Crystal & Symmetry & Functional & Onset of direct absorption at 1 per μm [eV] & Calculated onset above band gap [eV] & Onset of direct absorption at 10 per μm [eV] & Direct absorption at 589 nm [per μm] & Efficiency of an ideal solar cell 0.5 μm thick by direct absorption [%] \\
\hline
K2Be2O3 & P21/c & r2SCAN shifted to the HSE06 gap & 5.92 & 0.81 & 6.98 & 0.00 & 0.0 \\